Computed values

| compound | symmetry | functional | result |
|---|---|---|---|
| scheelite-type ZnCaF4 | - | PBEsol | cell volume V 302.9 Å³; number of atoms in the cell 24; volume per atom 12.62 Å³ |
| SnZnCaBa | F-43m, no. 216 | r2SCAN | volume of the unit cell (16 atoms) 510.2 Å³ |
| Rh2Tc | P-6m2, no. 187 | PBEsol | unit-cell volume (6 atoms) 81.96 Å³ |
| WC-type NbN | P-6m2 | PET-MAD-S 1.6 (machine-learned potential) | unit cell volume 21.92 Å³; number of atoms in the cell 2; volume per atom 10.96 Å³ |
| WSSe | P-3m1, no. 164 | MACE-MPA-0+D3(BJ) (machine-learned potential) | unit-cell volume 113.7 Å³; number of atoms in the cell 6; volume per atom 18.95 Å³ |
| SnGeSi14 | P-42m, no. 111 | PBEsol | cell volume 339.2 Å³; number of formula units Z 1 |
| gallium arsenide | P63/mmc, no. 194 | PBE+D3 | cell volume (Z = 2) 77.18 Å³ |
| iron palladium | R-3m, no. 166 | PBE | volume of the conventional unit cell (hexagonal axes, Z = 3) 83.66 Å³; volume per atom 13.94 Å³ |
| Zn2HgMgS3Se | Cm, no. 8 | PBEsol | volume of the conventional unit cell 356.6 Å³; number of formula units Z 2 |
| Mo5W3N8 | Cm, no. 8 | PBE | unit cell volume 326.3 Å³; number of atoms in the cell 32; volume per atom 10.20 Å³ |
| tantalum tetraboride | Cmcm, no. 63 | r2SCAN | cell volume V 164.6 Å³; number of atoms in the cell 20 |
| Cr2ZnN | P63/mmc | HSE06 | unit cell volume (Z = 2) 84.78 Å³; volume per atom 10.60 Å³ |
| Sc2S3 | R-3m | rev-vdW-DF2 | conventional cell volume (hexagonal axes, 15 atoms) 332.0 Å³ |
| Al2NP | P3m1, no. 156 | r2SCAN | unit cell volume (Z = 1) 59.94 Å³ |
| zirconium titanate | I-4m2, no. 119 | LDA+U | unit-cell volume (12 atoms) 152.4 Å³; volume per atom 12.70 Å³ |
| KBaMnFeVO9P | C2/m, no. 12 | r2SCAN+U | cell volume V (Z = 4) 907.8 Å³ |